Computed values

NbPdNO (P4/nmm), in the NbNiNO lattice; PBEsol+DMFT (remark: doubtful: differences from other cells or methods may come from unequal k-meshes, smearings or other settings); electronic heat capacity coefficient γ: 0.568 mJ/(mol K²)
Zr-Co-Pd compound Zr4CoPd (P4/mcc); r2SCAN; energy above hull: 19 meV/atom; cohesive energy: 5.60 eV/atom; states at Fermi level: 1.07 per eV per atom; unenhanced Sommerfeld coefficient: 15.18 mJ/(mol K²); density: 7.64 g/cm³
Ta3Co7MoAl (P3m1); PBEsol+DMFT; electronic heat capacity coefficient γ: 51.38 mJ/(mol K²)
Ti-Ta-W-Rh compound TiTaWRh (P4mm); r2SCAN; energy above hull: 56 meV/atom; cohesive energy: 6.92 eV/atom; states at Fermi level: 0.57 per eV per atom; unenhanced Sommerfeld coefficient: 5.40 mJ/(mol K²); density: 13.51 g/cm³; formation energy with spin-orbit coupling: -0.401 eV/atom
Mg-Au compound MgAu4 (I4/m); r2SCAN; energy above hull: 4 meV/atom; cohesive energy: 3.41 eV/atom; states at Fermi level: 0.27 per eV per atom; unenhanced Sommerfeld coefficient: 3.15 mJ/(mol K²); density: 15.52 g/cm³; formation energy with spin-orbit coupling: -0.332 eV/atom
Hf-Zr compound HfZr8 (I4/mmm); r2SCAN; energy above hull: 82 meV/atom; cohesive energy: 5.69 eV/atom; states at Fermi level: 1.44 per eV per atom; unenhanced Sommerfeld coefficient: 30.51 mJ/(mol K²); density: 7.20 g/cm³; formation energy with spin-orbit coupling: 0.070 eV/atom
SrB6 (strontium boride) (Pm-3m); r2SCAN; vibrational entropy (50 K): 4.2 J/(mol K); vibrational entropy (100 K): 16.8 J/(mol K); vibrational entropy (200 K): 46.9 J/(mol K); vibrational entropy (298 K): 77.7 J/(mol K); vibrational entropy (600 K): 161.0 J/(mol K); vibrational entropy (1000 K): 238.7 J/(mol K)
Hf-Mo-Be compound HfMo2Be9 (R-3m); r2SCAN; energy above hull: 0.0 meV/atom; cohesive energy: 4.63 eV/atom; states at Fermi level: 0.09 per eV per atom; unenhanced Sommerfeld coefficient: 2.6 mJ/(mol K²); density: 6.15 g/cm³; formation energy with spin-orbit coupling: -0.308 eV/atom
Rb4AgU3S8 (rubidium silver uranium sulfide) (R-3m); r2SCAN+rVV10; energy above hull: 43 meV/atom; cohesive energy: 4.65 eV/atom; states at Fermi level: 0.25 per eV per atom; unenhanced Sommerfeld coefficient: 9.3 mJ/(mol K²); density: 5.37 g/cm³; formation energy with spin-orbit coupling: -1.576 eV/atom
EuYbPd2Pb4 (Amm2); r2SCAN; energy above hull: 20 meV/atom; cohesive energy: 3.53 eV/atom; states at Fermi level: 0.53 per eV per atom; unenhanced Sommerfeld coefficient: 10.00 mJ/(mol K²); density: 11.2 g/cm³; formation energy with spin-orbit coupling: -0.567 eV/atom
Ba4Y2Cu5FeO14 (Cmmm); r2SCAN; energy above hull: 21 meV/atom; cohesive energy: 5.23 eV/atom; states at Fermi level: 0.14 per eV per atom; unenhanced Sommerfeld coefficient: 8.6 mJ/(mol K²); density: 6.36 g/cm³
Sc-Ir-Ga compound Sc4IrGa3 (P4/mmm); r2SCAN; energy above hull: 29 meV/atom; cohesive energy: 4.73 eV/atom; states at Fermi level: 0.43 per eV per atom; unenhanced Sommerfeld coefficient: 8.16 mJ/(mol K²); density: 6.66 g/cm³; formation energy with spin-orbit coupling: -0.759 eV/atom
V4C3 (Cmmm); PBEsol+DMFT at 600 K with a fixed double counting; magnetic ions' share of the states at the poorer edge of the gap by DMFT, taken as 0 if there is no gap or a wide band sets it: 0.00 %; electronic heat capacity coefficient by DMFT: 13.65 mJ/(mol K²)
Ba3YInSb4 (barium yttrium indium antimonide) (Pnma); PET-MAD, harmonic, on a structure that the potential relaxed and DFT didn't; ratio of the lowest phonon gap's upper edge to its lower (1 if there is no gap) by a learned potential: 1.08; zero-point energy by a learned potential: 17.4 meV per atom; vibrational entropy at 298 K by a learned potential: 425.7 J/(mol K)
ScSnMoO6 (scandium tin molybdenum oxide) (P4_2nm); r2SCAN+U; vibrational entropy (50 K): 6.3 J/(mol K); vibrational entropy (100 K): 30.6 J/(mol K); vibrational entropy (200 K): 95.4 J/(mol K); vibrational entropy (298 K): 154.8 J/(mol K); vibrational entropy (600 K): 288.0 J/(mol K); vibrational entropy (1000 K): 396.9 J/(mol K)
Zr5SnSb3 (zirconium tin antimonide) (P6_3/mcm); r2SCAN; energy above hull: 33 meV/atom; cohesive energy: 5.13 eV/atom; states at Fermi level: 0.66 per eV per atom; unenhanced Sommerfeld coefficient: 14.04 mJ/(mol K²); density: 7.84 g/cm³; formation energy with spin-orbit coupling: -0.762 eV/atom
Ag5S (silver sulfide) (Cmmm); r2SCAN; energy above hull: 77 meV/atom; cohesive energy: 2.87 eV/atom; states at Fermi level: 0.20 per eV per atom; unenhanced Sommerfeld coefficient: 2.76 mJ/(mol K²); density: 9.08 g/cm³
MoNiAs2 (molybdenum nickel arsenide) (P6_3/mmc); r2SCAN; energy above hull: 0.0 meV/atom; cohesive energy: 4.32 eV/atom; states at Fermi level: 0.32 per eV per atom; unenhanced Sommerfeld coefficient: 3.04 mJ/(mol K²); density: 8.34 g/cm³
TaNbZn6 (Pmm2); PBEsol+DMFT; electronic heat capacity coefficient γ: 11.536 mJ/(mol K²)
L12 ZrPt3; r2SCAN; mean linear thermal expansion coefficient at 300 K: 8.352 10⁻⁶/K; mean Grüneisen parameter at 300 K: 2.475; heat capacity at constant pressure at 300 K: 98.36 J/(mol K); entropy at 298.15 K: 151.80 J/(mol K)
La-Co-In compound La5Co2In (Immm); r2SCAN; energy above hull: 136 meV/atom; cohesive energy: 4.04 eV/atom; states at Fermi level: 1.02 per eV per atom; unenhanced Sommerfeld coefficient: 19.20 mJ/(mol K²); density: 6.80 g/cm³
Mg2AgInS4 (magnesium silver indium sulfide) (Cm); PBEsol; lowest optical phonon at the zone centre (negative if imaginary): 29.95 cm⁻¹; mean linear thermal expansion coefficient at 300 K: 1.808 10⁻⁶/K; mean Grüneisen parameter at 300 K: 0.184; heat capacity at constant pressure at 300 K: 180.56 J/(mol K); entropy at 298.15 K: 260.32 J/(mol K)
SrNiAs2 (strontium nickel arsenide) (Cmcm); PBEsol+DMFT; electronic heat capacity coefficient γ: 2.816 mJ/(mol K²)
La-Pd-Au-Zn compound LaPdAu2Zn2 (Cmmm); r2SCAN; energy above hull: 69 meV/atom; cohesive energy: 3.58 eV/atom; states at Fermi level: 0.51 per eV per atom; unenhanced Sommerfeld coefficient: 7.20 mJ/(mol K²); density: 11.12 g/cm³; formation energy with spin-orbit coupling: -0.626 eV/atom